Calculated properties

crystal, symmetry, system, measured, theory, remark, result
intermetallic Nb2CoIrNi8, "P-4m2, tetragonal", under uniaxial strain of -1.6% in the [100] direction, -, PBEsol+DMFT, -, electronic heat capacity coefficient γ 121.8 mJ/(mol K²)
Hf3NbCN3, "Amm2, orthorhombic", -, -, PBEsol+DMFT, -, electronic heat capacity coefficient γ 6.024 mJ/(mol K²)
NaN3, I4/mcm, -, "NaN3 (R-3m): heat capacity 19.1 cal/(mol K) (273 to 373 K, mean over the temperature range)", "r2SCAN, quasi-harmonic to first order, at constant pressure, with the electrons' part, if any", -, heat capacity at constant pressure at 300 K by r2SCAN 77.6 J/(mol K)
rock salt BaO, -, -, "linear thermal expansion coefficient 12.8 10⁻⁶/K, Grüneisen parameter 1.56, heat capacity 47.8 J/(mol K) (298 K), standard entropy 70.42 J/(mol K) (298 K)", PET-OMAD-S (machine-learned potential), -, mean linear thermal expansion coefficient at 300 K 17.89 10⁻⁶/K; mean Grüneisen parameter at 300 K 2.071; heat capacity at constant pressure at 300 K 48.74 J/(mol K); entropy at 298.15 K 75.12 J/(mol K)
intermetallic YBi2, "Pnma, orthorhombic", -, -, r2SCAN+rVV10, -, energy above hull 80 meV/atom; cohesive energy 3.83 eV/atom; states at Fermi level 0.53 per eV per atom; unenhanced Sommerfeld coefficient 3.72 mJ/(mol K²); density 9.40 g/cm³; formation energy with spin-orbit coupling -0.680 eV/atom
Hf3NiO (hafnium nickel oxide), "Cmcm, orthorhombic", -, -, PBEsol+DMFT, -, electronic heat capacity coefficient γ 9.130 mJ/(mol K²)
intermetallic Sc5Ni2, "C2/c, monoclinic", -, -, "PET-OMat, by thermodynamic integration", -, melting point by a universal potential 937 K; heat of fusion by a universal potential 61.6 kJ/mol; change of volume on melting by a universal potential 0.1 %
HfPoS, P3m1, -, -, r2SCAN+rVV10, -, energy above hull 21 meV/atom; cohesive energy 5.27 eV/atom; states at Fermi level 0.27 per eV per atom; unenhanced Sommerfeld coefficient 1.92 mJ/(mol K²); density 8.48 g/cm³; formation energy with spin-orbit coupling -1.158 eV/atom
DyPt2Si2 (dysprosium platinum silicide), "I4/mmm, tetragonal", -, -, DFT-r2SCAN, 4f levels left out, energy above hull 72 meV/atom; states at Fermi level 0.52 per eV per atom; unenhanced Sommerfeld coefficient 6.15 mJ/(mol K²); density 11.88 g/cm³; formation energy with spin-orbit coupling -1.074 eV/atom
Ca2Mn3O8, C2/m, -, -, "a learned potential, harmonic, on a structure that the potential relaxed and DFT didn't", -, ratio of the lowest phonon gap's upper edge to its lower (1 if there is no gap) by a learned potential 1; zero-point energy by a learned potential 74.5 meV per atom; vibrational entropy at 298 K by a learned potential 199 J/(mol K)
intermetallic MgZn4, "Cmcm, orthorhombic", -, -, DFT-r2SCAN, -, energy above hull 80 meV/atom; cohesive energy 1.54 eV/atom; states at Fermi level 0.24 per eV per atom; unenhanced Sommerfeld coefficient 2.80 mJ/(mol K²); density 6.08 g/cm³
ZrTiC2, Pmmn, -, -, PBEsol+DMFT, -, electronic heat capacity coefficient γ 1.336 mJ/(mol K²)